Computed values

Task: estimate the r2SCAN result for CeFe2P2 (I4/mmm, no. 139).
Answer: unit cell volume (Z = 2) 148.9 Å³ and volume per atom 14.89 Å³

Task: estimate the r2SCAN result for AuMg3 (Pm-3n, no. 223).
Answer: unit cell volume 152.9 Å³, number of atoms in the cell 8 and volume per atom 19.11 Å³